Calculated properties

According to r²SCAN, the (Hf_Y–Hᵢ) defect complex in cubic Y₂O₃ has a (2+/0) defect level above the top of the valence band of 2.39 eV and a (0/1-) defect level above the top of the valence band of 4.53 eV.
According to r2SCAN+rVV10 with HSE06 band edges, Ga on W's site in 2H-WS2 (P63/mmc) (remark: further charges may be stable) has a (0/1-) defect level above the top of the valence band of 0.50 eV and a (0/1-) defect level below the bottom of the conduction band of 1.08 eV.
At the HSE06 level, the point defect Pb_Li in Pb₃Li₁₄Rb₂O₁₄ (Immm) (crystallographic site 16o, (x, y, z) = (0.23, 0.34, 0.13)) shows a (3+/1+) defect level above the top of the valence band of 1.42 eV and a (3+/1+) defect level below the bottom of the conduction band of 2.00 eV.
At the HSE06 level, Cu on Ti's site in Pb2ZrTiO6 (R3m) shows a (1+/1-) defect level above the top of the valence band of 0.29 eV, a (1+/1-) defect level below the bottom of the conduction band of 3.61 eV, a (1-/2-) defect level above the top of the valence band of 0.82 eV, a (1-/2-) defect level below the bottom of the conduction band of 3.08 eV, a (2-/3-) defect level above the top of the valence band of 2.59 eV and a (2-/3-) defect level below the bottom of the conduction band of 1.31 eV.
At the HSE06 level, the point defect v_Al in defect chalcopyrite Al₂CdTe₄ (Wyck. 2b, frac. coords. 0 0 0.5) (remark: further charges may be stable) shows a (3+/2+) defect level above the top of the valence band of 0.31 eV, a (3+/2+) defect level below the bottom of the conduction band of 2.26 eV, a (2+/0) defect level above the top of the valence band of 0.61 eV, a (2+/0) defect level below the bottom of the conduction band of 1.96 eV, a (0/1-) defect level above the top of the valence band of 0.83 eV and a (0/1-) defect level below the bottom of the conduction band of 1.75 eV.
At the HSE06 level, the point defect Al_Zn in AlZn₂O₂N (Cmc2₁) shows a (1+/0) defect level above the top of the valence band of 3.26 eV and a (1+/0) defect level below the bottom of the conduction band of 0.05 eV.
According to HSE06, V on Mg's site in Na6MgS4 (P63mc) has a (2+/1+) defect level above the top of the valence band of 0.54 eV, a (2+/1+) defect level below the bottom of the conduction band of 3.02 eV, a (1+/0) defect level above the top of the valence band of 2.54 eV and a (1+/0) defect level below the bottom of the conduction band of 1.02 eV.
At the HSE06 level, the point defect F_Te in BeCd₃Te₄ (I4̄2m) shows a (1+/1-) defect level above the top of the valence band of 1.25 eV and a (1+/1-) defect level below the bottom of the conduction band of 0.82 eV.
According to r2SCAN with HSE06 band edges, the point defect Zn_In in stannite-type InZn₂CuSe₄ (remark: further charges may be stable) has a (0/1-) defect level above the top of the valence band of 0.23 eV and a (0/1-) defect level below the bottom of the conduction band of 1.20 eV.
According to r2SCAN+rVV10 with HSE06 band edges, the point defect Dy_Sr in Mg₂SrAs₂ (P3̄m1) (remark: further charges may be stable; 4f levels left out) has a (1+/0) defect level above the top of the valence band of 1.81 eV and a (1+/0) defect level below the bottom of the conduction band of 0.14 eV.
At the r2SCAN+rVV10 with HSE06 band edges level, the point defect O_Te in CaTe₂ (Pa3̄) shows a (0/1-) defect level above the top of the valence band of 1.28 eV, a (0/1-) defect level below the bottom of the conduction band of 1.31 eV, a (1-/2-) defect level above the top of the valence band of 1.30 eV and a (1-/2-) defect level below the bottom of the conduction band of 1.29 eV.
According to PBE0, the (Ga_Al–Hf_Al) defect complex in wurtzite AlN (P6₃mc) has a (1+/0) defect level above the top of the valence band of 5.33 eV and a (0/1-) defect level above the top of the valence band of 5.41 eV.